Computed values

| compound | space group | theory | width of the hyperbolic frequency range [eV] | average interband ε₂ between 800 and 2500 nm |
|---|---|---|---|---|
| La8RuGa2 | C2/m, No. 12 | r2SCAN | 0.00 | 47 |
| LaSc5Rh4 | P4/mmm, No. 123 | r2SCAN | 0.00 | 47 |
| ThNiCd | Cmcm, No. 63 | r2SCAN | 0.00 | 40 |
| Ca2Cu3AuGa4 | P-4m2 | r2SCAN | 0.00 | 37 |
| Sr2CuAu2 | Immm, No. 71 | r2SCAN | 0.00 | 27 |
| Ca8Au2N3 | C2/m | r2SCAN | 0.00 | 16 |
| Ca3Rh2Ga9 | Immm, No. 71 | r2SCAN | 0.00 | 33 |
| AgMgTe2 | Amm2 | r²SCAN+rVV10 | 0.50 | 11 |
| MgSn2 | Fddd, No. 70 | r2SCAN | 0.00 | 78 |
| Ca4In2Sn5 | P2/m, No. 10 | r2SCAN | 0.00 | 51 |
| La3Ag9Au2 | Immm, No. 71 | r2SCAN | 0.00 | 40 |
| TaV2Mo2 | R-3m, No. 166 | r2SCAN | 0.00 | 61 |
| SrScPd | P4/nmm, No. 129 | r2SCAN | 0.00 | 25 |
| La2Pt4Ge3P | Pm, No. 6 | r2SCAN | 0.00 | 29 |
| BaRh12B6 | R-3m, No. 166 | r2SCAN | 0.00 | 44 |
| Nb7Pt | R-3m, No. 166 | r2SCAN | 0.00 | 68 |